First-principles data

CrFe<sub>2</sub>Pt [I4/mmm] was studied in r2SCAN meta-GGA, where its permittivity at 633 nm (ε1) equals 3.9 and its permittivity at 633 nm (ε2) equals 31.

Within r2SCAN meta-GGA, Nb5Rh4Zn [P4/mmm] is found to have a permittivity at 633 nm (ε1) of 1.7 and a permittivity at 633 nm (ε2) of 32.

Within r2SCAN meta-GGA, ZrAl [Pbcm] is found to have a permittivity at 633 nm (ε1) of -0.02 and a permittivity at 633 nm (ε2) of 21.

YbNiC<sub>2</sub> [Amm2] was studied in r2SCAN meta-GGA, where its permittivity at 633 nm (ε1) equals 6.4 and its permittivity at 633 nm (ε2) equals 12.

ScZrNi<sub>2</sub>Sn<sub>2</sub> [R3m] was studied in r2SCAN meta-GGA, where its permittivity at 633 nm (ε1) equals 9.9 and its permittivity at 633 nm (ε2) equals 15.

Ba2SbAs [Cm] was studied in r2SCAN+rVV10, where its permittivity at 633 nm (ε1) equals 11 and its permittivity at 633 nm (ε2) equals 5.7.

Within r2SCAN meta-GGA, Ca3Ge2Si2 [C2/m] is found to have a permittivity at 633 nm (ε1) of 7.1 and a permittivity at 633 nm (ε2) of 12.

Within r2SCAN meta-GGA, In<sub>5</sub>Ga<sub>2</sub>Sn<sub>5</sub> [C2/m] is found to have a permittivity at 633 nm (ε1) of -41 and a permittivity at 633 nm (ε2) of 22.

Within r2SCAN meta-GGA, Pd<sub>3</sub>CuAg<sub>2</sub> [Cmmm] is found to have a permittivity at 633 nm (ε1) of -8.3 and a permittivity at 633 nm (ε2) of 15.

Within r2SCAN+rVV10, In<sub>3</sub>Sb [Pmmm] is found to have a permittivity at 633 nm (ε1) of -38 and a permittivity at 633 nm (ε2) of 28.

Within r2SCAN meta-GGA, Ba<sub>3</sub>Pd<sub>2</sub>Sn<sub>7</sub> [Cmmm] is found to have a permittivity at 633 nm (ε1) of -4.6 and a permittivity at 633 nm (ε2) of 15.

Within r2SCAN+rVV10, In<sub>5</sub>Bi<sub>2</sub>Te [Cm] is found to have a permittivity at 633 nm (ε1) of -16 and a permittivity at 633 nm (ε2) of 32.

Within r2SCAN meta-GGA, Y<sub>5</sub>SbS<sub>4</sub> [Immm] is found to have a permittivity at 633 nm (ε1) of -3.1 and a permittivity at 633 nm (ε2) of 2.5.

TaFe<sub>4</sub>Ag [F-43m] was studied in r2SCAN meta-GGA, where its permittivity at 633 nm (ε1) equals -0.24 and its permittivity at 633 nm (ε2) equals 24.

SrMg<sub>4</sub>In [Pmma] was studied in r2SCAN meta-GGA, where its permittivity at 633 nm (ε1) equals -19 and its permittivity at 633 nm (ε2) equals 31.

Within r2SCAN meta-GGA, MgZrBi [P4/nmm] is found to have a permittivity at 633 nm (ε1) of 19 and a permittivity at 633 nm (ε2) of 18.

Within r2SCAN meta-GGA, Ca<sub>3</sub>Pt<sub>8</sub>Au [R3m] is found to have a permittivity at 633 nm (ε1) of -6.2 and a permittivity at 633 nm (ε2) of 19.

ScPdAg [Cmcm] was studied in r2SCAN meta-GGA, where its permittivity at 633 nm (ε1) equals -3.8 and its permittivity at 633 nm (ε2) equals 15.

Within r2SCAN meta-GGA, Ca<sub>6</sub>Pb<sub>2</sub>N [Fm-3m] is found to have a permittivity at 633 nm (ε1) of 15 and a permittivity at 633 nm (ε2) of 17.

Within r2SCAN+rVV10, Ag<sub>2</sub>BiTe<sub>3</sub> [Cmcm] is found to have a permittivity at 633 nm (ε1) of -0.37 and a permittivity at 633 nm (ε2) of 17.

HfCu2Ga2 [I4/mmm] was studied in r2SCAN meta-GGA, where its permittivity at 633 nm (ε1) equals 0.67 and its permittivity at 633 nm (ε2) equals 14.

ScZrAg6 [Pmm2] was studied in r2SCAN meta-GGA, where its permittivity at 633 nm (ε1) equals -2.7 and its permittivity at 633 nm (ε2) equals 17.

Y<sub>6</sub>Rh<sub>5</sub>Zn [Immm] was studied in r2SCAN meta-GGA, where its permittivity at 633 nm (ε1) equals -5.4 and its permittivity at 633 nm (ε2) equals 9.0.

Within r2SCAN meta-GGA, Fe3Ni4Al [I4/mmm] is found to have a permittivity at 633 nm (ε1) of -0.81 and a permittivity at 633 nm (ε2) of 25.